Computed values

- strontium nickel copper germanide (Sr₂NiCuGe₄) (Amm2): r2SCAN meta-GGA colour CIELAB (L*) 70, colour CIELAB (a*) 6, colour CIELAB (b*) -1, colour CIELAB (C*) 6
- zircon-type ScVO4 (I41/amd), Sc 2p3/2 core level: HSE06 hybrid DFT binding energy from the valence band top 398.49 eV